Computed values

* Hg2MnI6 in C2/m, No. 12: r2SCAN+U+rVV10 (remark: the magnetic order is undecided) maximum local magnetic moment 4.66 μ_B, saturation magnetization 0.18 T, energy of the lowest non-ferromagnetic order relative to the ferromagnetic state 0.0 meV per magnetic atom
* TiMnIr2 in Fm-3m, No. 225: DFT (r2SCAN) maximum local magnetic moment 3.94 μ_B, saturation magnetization 0.99 T, magnitude of the spin polarisation of the Fermi-level density of states 19 %, energy of the lowest non-ferromagnetic order relative to the ferromagnetic state 64 meV per magnetic atom